First-principles data

TaPd₃ intermetallic in Pmmn, orthorhombic / DFT (r2SCAN) / crystallographic density Dx: 13.59 g/cm³ / average distance from each atom to its closest neighbor: 2.749 Å / unit cell dimension a: 4.569 Å / lattice parameter b: 5.500 Å / cell length c: 4.866 Å / average distance from Ta to its 12 nearest neighbors: 2.783 Å
NiAl in P213 / DFT (r2SCAN) / small-sphere absorption in water over the 400–700 nm range: 13 μm²/μm³ / small-sphere absorption in water over the 700–1350 nm range: 5.3 μm²/μm³
Rb2PuF6 in P-3m1 / r2SCAN+U / μ0M: 0.28 T
FeV2S4 in C2/m, (100) surface, ending in half a plane of Fe over S / DFT (r2SCAN) / E_surf: 0.6 J m⁻²
MgGeAs2 in I-42d, Ge on Mg's site / hybrid DFT (HSE06) / (2+/+) double donor level above the valence band: 0.87 eV / (2+/+) double donor level below the conduction band: 0.66 eV / (+/0) donor level above the valence band: 1.07 eV / donor ionization energy (+/0): 0.45 eV
Cs2BaCeSe4 in P2/m / hybrid DFT (HSE06) / theoretical minimum direct energy gap: 1.72 eV / theoretical Eg^SOC: 1.46 eV / theoretical SOC-corrected minimum direct gap: 1.63 eV
VNi9Sb2 in P4/mmm / DFT (r2SCAN) / largest on-site spin moment (sphere-integrated): 0.34 μ_B
amorphous Ta72Ba28 oxide / r2SCAN+rVV10 (remark: a learned potential made the glass; this method failed its lab check; its conductivities tend to be low) / κAF at 100 K: 0.303 W m⁻¹ K⁻¹ / κAF at 150 K: 0.390 W m⁻¹ K⁻¹ / κAF at 200 K: 0.454 W m⁻¹ K⁻¹ / κAF at 250 K: 0.502 W m⁻¹ K⁻¹ / κAF at 400 K: 0.583 W m⁻¹ K⁻¹ / κAF at 500 K: 0.610 W m⁻¹ K⁻¹
Fd-3m C(100) on I-42d AgGaS2(101), fit 2 / r2SCAN+rVV10 / closest atomic contact across the interface: 1.82 Å
cesium rubidium tin bromide Cs₂RbSn₂Br₇ in I4/mmm, tetragonal / r2SCAN+rVV10 / average electron effective mass: 0.26 m_0
HfRhGa intermetallic in P6̄2m, hexagonal / DFT (r2SCAN) / theoretical Eg^SOC: 0.00 eV
RbHg(HF2)F4 in P-1 / DFT (r2SCAN) / m*_DOS (electrons): 32 m_0 / effective density of states at the conduction band edge at room temperature: 4.5e+21 per cm³ / ΔE to next CB: 4.72 eV / hole effective mass mh*: 4.8 m_0 / DOS effective mass m*_DOS (holes): 11 m_0 / Nv at room temperature: 9e+20 per cm³
Ag₃SbF₁₂ in P1̄, triclinic / DFT (r2SCAN) / C11: 32.4 GPa / C12: 27.2 GPa / C13: 1.9 GPa / C22: 46.4 GPa / C23: 7.4 GPa / C33: 67.9 GPa
BaAg₂SiSe₄ in I222, orthorhombic / r2SCAN+rVV10 / 4d-projected electron count per Ag site in the occupied bands: 9.8 / silver 4d band centre (filled states only, valence band top at zero): -4.44 eV / 5p-projected electron count per Ba site in the occupied bands: 6.0 / barium 5p band centre (filled states only, valence band top at zero): -13.81 eV / 3p-projected electron count per Si site in the occupied bands: 2.3 / 4p-projected electron count per Se site in the occupied bands: 4.8
CaY2Au4Zn in R-3m / DFT (r2SCAN) / average Bader charge of Ca: 1.38 e / average Bader charge of Y: 1.78 e / average Bader charge of Au: -1.29 e / average Bader charge of Zn: 0.22 e
Co₃In₄Ga₃ intermetallic in Im3̄m, cubic / DFT (r2SCAN) / shear modulus: 44 GPa / Young's modulus: 113 GPa
Ta₃SBr₇ in Cm, monoclinic, Se incorporated on the Br sublattice (Se_Br), 4b position, fractional coordinates 0.18, 0.25, 0.27, optimal growth conditions for forming the defect / r2SCAN+rVV10 with HSE06 band edges / ΔEf(q = +1) with the Fermi energy at the VBM: 0.32 eV / ΔEf(q = 0) with the Fermi energy at the VBM: 0.35 eV / ΔEf(q = -1) with the Fermi energy at the VBM: 1.28 eV
HfZrFeRh intermetallic in F4̄3m, cubic / DFT (r2SCAN) / ωp: 4.59 eV / rms Fermi velocity ⟨v_F²⟩^(1/2): 5.71 ×10⁵ m/s / resistivity–mean free path product (ρλ): 13.7 ×10⁻¹⁶ Ω m² / spin polarization of the current: 82 %
ScAlCO(011̄2) (R3̄m) on top of ZnO(101̄0) (P6₃mc) / r2SCAN+rVV10 / separation work: 1.70 J m⁻² / closest atomic contact across the interface: 1.89 Å / interfacial dipole shift: -0.837 eV
potassium cerium uranium telluride K₂CeUTe₄ in P2/m, monoclinic / r2SCAN+rVV10 / energy of cohesion: 4.23 eV/atom / crystallographic density Dx: 5.36 g/cm³ / formation energy per atom including spin-orbit coupling: -1.415 eV/atom
GdBiO₂Br₂ in P4mm, tetragonal / r2SCAN+rVV10 shifted to the HSE06 gap / ordinary-ray index of refraction at a wavelength of 589 nm: 2.40 / refractive index nc at 589 nm: 2.26
cesium cerium promethium sulfide Cs₄CePm₃S₈ in R3̄m, rhombohedral / r2SCAN+rVV10 / energy above hull (E_hull): 3 meV/atom / crystallographic density Dx: 4.62 g/cm³ / M_tot (excl. Pm 4f): 1 μB per formula unit
ZrRh2Pt in P4/mmm, (100) surface, ending in ZrRh over RhPt and, on the other side, ending in RhPt over ZrRh / DFT (r2SCAN) / average surface formation energy: 2.48 J m⁻² / mean surface stress (fxx + fyy)/2 (tension positive): 2.1 N/m
Cs2OsOCl5 in I4mm / hybrid DFT (HSE06) / theoretical minimum direct energy gap: 1.94 eV